Calculated properties

| Formula | Symmetry | Method | Principal plasma energy ratio ħω_p,mid/ħω_p,max | Planar-surface α_s [%] | Visible light transmittance of a film 200 nm thick [%] | Plasmonic quality factor −ε_1/ε_2 at 555 nm | Reflectivity R(λ = 555 nm) [%] | Absolute reflectance anisotropy between polarizations at 555 nm [points] |
|---|---|---|---|---|---|---|---|---|
| CaTa₆O₁₂ | Imm2, No. 44 | DFT-r2SCAN | 0.93 | 76 | 5 | 0.00 | 22 | 9 |
| HfTaN | P4/nmm | DFT-r2SCAN | 1 | 42 | 0.00 | 0.35 | 53 | 6 |